Computed values

Crystal; Symmetry; measured; Functional; Highest mode slope [cm-1/GPa]; Highest mode Gruneisen parameter; Least Gruneisen parameter of modes from 50 cm-1; Bulk modulus [GPa]
CuCd2GaTe4; No. 121; -; r2SCAN+rVV10; 6.3; 1.59; -0.6; 49
ThRu2Si2; No. 139; -; r2SCAN meta-GGA; 2.8; 1.24; 0.9; 172
In7GeIrO8; No. 216; -; r2SCAN meta-GGA; 4.9; 0.93; -0.5; 134
TiMn2; No. 194; -; r2SCAN meta-GGA; 4.9; 1.13; 0.7; 86
Ce2SeF4; No. 166; -; r2SCAN+U; 6.0; 1.67; 0.19; 100
jarosite (KFe3(SO4)2(OH)6); -; -; r2SCAN+U; -15.1; -0.20; -1.3; 49
LaGaZrO5; C2/c; -; r2SCAN meta-GGA; 6.4; 0.88; -2.5; 109
SrBe2N2; No. 140; -; r2SCAN meta-GGA; 9.2; 0.86; -0.1; 98
BaIn2Te4; No. 66; -; r2SCAN+rVV10; 4.2; 0.50; 0.1; 23
TaW3; P2/m; -; r2SCAN meta-GGA; 1.6; 2.23; 1.0; 290
AgCu3F6; No. 12; -; r2SCAN meta-GGA; 11.0; 1.11; -1.5; 49
Y2RhSi2; C2/m; -; r2SCAN meta-GGA; 4.2; 1.32; 1.0; 109
M'-GdTaO4; -; -; r2SCAN meta-GGA; 3.4; 0.65; -1.8; 154
rutile SnO2; No. 136; bulk modulus 203 GPa (polycrystal, 293 K, adiabatic); r2SCAN meta-GGA; 6.1; 1.63; -6.2; 203
Ba2Ge; No. 62; -; r2SCAN meta-GGA; 6.4; 1.10; -0.1; 23
InN; -; bulk modulus 139 GPa (wurtzite, X-ray); r2SCAN meta-GGA; 5.5; 1.34; -0.7; 140
SrCu2Sb2; No. 129; -; r2SCAN meta-GGA; 6.6; 2.33; 1.4; 68
Ti3VN4; Pm-3m; -; r2SCAN meta-GGA; 3.0; 1.47; 0.74; 288
Bi2MgSnO6; No. 146; -; r2SCAN meta-GGA; 6.4; 0.87; -0.51; 89
Ca2CuFeO3Se; No. 129; -; r2SCAN meta-GGA; 4.8; 0.72; 0.56; 102
TmCoIn5; No. 123; -; r2SCAN meta-GGA; 5.5; 2.18; 1.3; 79
body-centered cubic Ag3PO4; -; -; r2SCAN meta-GGA; 5.4; 0.51; 0.25; 93
NiGaCr4S8; No. 216; -; r2SCAN meta-GGA; 7.3; 1.72; 0.0; 93
MnGaSn; No. 139; -; r2SCAN meta-GGA; 5.3; 1.64; 1.3; 66